Simulation summary

r2SCAN+SOC predicts that Y3AuZn2 intermetallic in P-3m1 has a volume of the unit cell of 136.2 Å³ and a number of formula units Z of 1.

DFT-r2SCAN predicts that triclinic Mg2B2O5 has a unit cell volume (Z = 2) of 170.6 Å³ and a volume per atom of 9.480 Å³.

DFT-r2SCAN gives CsFeMoO5 (cesium iron molybdenum oxide) in Cmcm a volume of the conventional unit cell of 1480 Å³, a number of formula units Z of 8 and a volume per atom of 23.13 Å³.

r2SCAN+rVV10 gives RbNbCl6 (rubidium niobium chloride) in C2/c a unit-cell volume of 851.5 Å³ and a number of atoms in the cell of 32.